1. CoSi3P3 (P21): r²SCAN (remark: signs depend on the cell's orientation) Pockels tensor component r61 0.06 pm/V, Pockels tensor component r32 0.05 pm/V
2. Ga4SnS7 (Pc): r²SCAN (remark: signs depend on the cell's orientation) Pockels tensor component r21 1.27 pm/V, Pockels tensor component r53 -1.14 pm/V, Pockels tensor component r42 0.98 pm/V, Pockels tensor component r62 0.23 pm/V
3. ZnGa2Se3S (P1): r²SCAN (remark: signs depend on the cell's orientation) Pockels tensor component r11 0.12 pm/V, Pockels tensor component r12 -0.10 pm/V, Pockels tensor component r61 -0.10 pm/V, Pockels tensor component r33 0.07 pm/V, Pockels tensor component r21 -0.02 pm/V, Pockels tensor component r62 0.00 pm/V
4. YNbPt2Sn2 (Pmn21): r²SCAN (remark: signs depend on the cell's orientation) Pockels tensor component r51 0.40 pm/V, Pockels tensor component r33 0.28 pm/V, Pockels tensor component r13 0.25 pm/V, Pockels tensor component r23 0.04 pm/V, Pockels tensor component r42 0.00 pm/V
5. Ca4OCl6 (P63mc): r²SCAN (remark: signs depend on the cell's orientation) Pockels tensor component r51 -0.77 pm/V, Pockels tensor component r33 -0.26 pm/V, Pockels tensor component r13 -0.13 pm/V
6. InTaO4 (Pnc2): r²SCAN (remark: signs depend on the cell's orientation) Pockels tensor component r33 6.90 pm/V, Pockels tensor component r42 4.58 pm/V, Pockels tensor component r13 2.81 pm/V, Pockels tensor component r23 2.53 pm/V, Pockels tensor component r51 1.93 pm/V
7. Zn3Ti2O7 (Cmc21): r²SCAN (remark: signs depend on the cell's orientation) Pockels tensor component r33 38.3 pm/V, Pockels tensor component r42 20.7 pm/V, Pockels tensor component r23 19.7 pm/V, Pockels tensor component r13 11.0 pm/V, Pockels tensor component r51 6.62 pm/V
8. SrAl2O4 (C2): r²SCAN (remark: signs depend on the cell's orientation) Pockels tensor component r52 0.41 pm/V, Pockels tensor component r61 0.17 pm/V
9. ordered Ga0.2Al0.8P (Imm2): r²SCAN (remark: signs depend on the cell's orientation) Pockels tensor component r13 -0.94 pm/V, Pockels tensor component r51 -0.90 pm/V, Pockels tensor component r42 0.87 pm/V, Pockels tensor component r23 0.87 pm/V, Pockels tensor component r33 -0.04 pm/V
10. Zn2P2S7 (C2): r²SCAN (remark: signs depend on the cell's orientation) Pockels tensor component r41 -1.14 pm/V, Pockels tensor component r52 -0.65 pm/V
11. ordered CuAlSe1.5S0.5 (C2): r²SCAN (remark: signs depend on the cell's orientation) Pockels tensor component r22 -0.27 pm/V
12. Zn2GeSiP4 (I-4): r²SCAN (remark: signs depend on the cell's orientation) Pockels tensor component r63 -2.47 pm/V, Pockels tensor component r41 -2.45 pm/V, Pockels tensor component r51 0.24 pm/V, Pockels tensor component r13 0.20 pm/V
13. InAl2Sb3 (Cc): r2SCAN and r2SCAN+rVV10 (remark: signs depend on the cell's orientation) Pockels tensor component r33 -3.35 pm/V, Pockels tensor component r21 -2.35 pm/V, Pockels tensor component r62 -2.29 pm/V, Pockels tensor component r11 2.20 pm/V, Pockels tensor component r23 1.64 pm/V, Pockels tensor component r42 1.60 pm/V
14. ordered AgGa0.5Al0.5Se2 (I-4): r2SCAN and r2SCAN+rVV10 (remark: signs depend on the cell's orientation) Pockels tensor component r41 -3.13 pm/V, Pockels tensor component r63 -2.84 pm/V, Pockels tensor component r13 0.62 pm/V, Pockels tensor component r51 0.58 pm/V
15. zincblende BAs: r²SCAN (remark: signs depend on the cell's orientation) Pockels tensor component r41 0.43 pm/V
16. GaSiPS (P3m1): r2SCAN and r2SCAN+rVV10 (remark: signs depend on the cell's orientation) Pockels tensor component r33 0.84 pm/V, Pockels tensor component r51 -0.55 pm/V, Pockels tensor component r22 -0.43 pm/V, Pockels tensor component r13 -0.31 pm/V
17. ZnInGaTe4 (I-4): r2SCAN and r2SCAN+rVV10 (remark: signs depend on the cell's orientation) Pockels tensor component r63 -5.75 pm/V, Pockels tensor component r41 -4.93 pm/V, Pockels tensor component r51 0.94 pm/V, Pockels tensor component r13 0.70 pm/V
18. Na2In2SiS6 (Cc): r²SCAN (remark: signs depend on the cell's orientation) Pockels tensor component r11 -1.65 pm/V, Pockels tensor component r53 1.15 pm/V, Pockels tensor component r31 1.03 pm/V, Pockels tensor component r51 -0.96 pm/V, Pockels tensor component r23 -0.95 pm/V, Pockels tensor component r33 0.88 pm/V
19. ordered Hf0.5Zr0.5SiO4 (I-4m2): r²SCAN (remark: signs depend on the cell's orientation) Pockels tensor component r51 0.16 pm/V, Pockels tensor component r13 -0.05 pm/V
20. ZrRhSb (F-43m): r²SCAN (remark: signs depend on the cell's orientation) Pockels tensor component r41 -0.62 pm/V
21. WMo3Se2S6 (P3m1): r2SCAN and r2SCAN+rVV10 (remark: signs depend on the cell's orientation) Pockels tensor component r33 -0.20 pm/V, Pockels tensor component r22 0.14 pm/V, Pockels tensor component r51 -0.06 pm/V, Pockels tensor component r13 -0.03 pm/V
22. Hf2ZrPt4Sb4 (I-42m): r²SCAN (remark: signs depend on the cell's orientation) Pockels tensor component r41 2.15 pm/V, Pockels tensor component r63 2.08 pm/V
23. Na2MgGeO4 (Pc): r²SCAN (remark: signs depend on the cell's orientation) Pockels tensor component r11 -1.15 pm/V, Pockels tensor component r31 0.61 pm/V, Pockels tensor component r53 0.51 pm/V, Pockels tensor component r62 0.40 pm/V, Pockels tensor component r21 0.39 pm/V, Pockels tensor component r51 0.29 pm/V
24. Zn2Ga2O5 (R3m): r²SCAN (remark: signs depend on the cell's orientation) Pockels tensor component r33 0.17 pm/V, Pockels tensor component r22 0.09 pm/V, Pockels tensor component r13 -0.04 pm/V, Pockels tensor component r51 -0.01 pm/V